{"compound": "F5Li2Sb", "space_group": "#8", "method": "r²SCAN", "total magnetic moment per formula unit [μB]": 0.00}